Simulation summary

Crystal, Space group, Method, Result
Sc3Pt2Si4, C2/m, r2SCAN, volume of the unit cell 302.6 Å³; number of atoms in the cell 18
Ba2CO4, Pnma, r2SCAN, unit cell volume 395.9 Å³; number of atoms in the cell 28
Fe2ZnGa5, P42/m, r2SCAN, volume of the conventional unit cell (16 atoms) 251.5 Å³; volume per atom 15.72 Å³
AcSI, Pnma, r2SCAN, cell volume 382.2 Å³; number of formula units Z 4; volume per atom 31.85 Å³
K2CuAuCl6, I4/mmm, PET-MAD-S 1.6 (machine-learned potential), unit cell volume 513.5 Å³; number of atoms in the cell 20; volume per atom 25.67 Å³
Cu2GeSe2Te, Imm2, r2SCAN, volume of the unit cell 278.3 Å³; number of atoms in the cell 12; volume per atom 23.19 Å³
Ge2Bi2Te5, P1, PET-OMat-S (machine-learned potential), unit cell volume 308.5 Å³; number of formula units Z 1
SnSi4C2Ge3, Imm2, PBEsol, unit cell volume 342.7 Å³; number of formula units Z 2